DFT results

Formula  Space group  Method  Result
Bi3 Lu1 O6  R-3, rhombohedral  DFT (r2SCAN)  conventional cell volume (hexagonal axes, Z = 6) 1013 Å³
ZrMoSi  Pnma  PET-OMat-S (machine-learned potential)  conventional cell volume (12 atoms) 203.6 Å³